Computed values

| formula | space group | system | theory | remark | formation energy with Fermi level at valence band top (charge 0) [eV] | formation energy with Fermi level at valence band top (charge -1) [eV] | formation energy with Fermi level at valence band top (charge -2) [eV] | formation energy with Fermi level at valence band top (charge -3) [eV] |
|---|---|---|---|---|---|---|---|---|
| MgZrN2 | R-3m | Ni on Zr's site, in the growth that favours it most | r2SCAN with HSE06 band edges | further charges may be stable | 3.58 | 4.49 | 5.44 | 8.46 |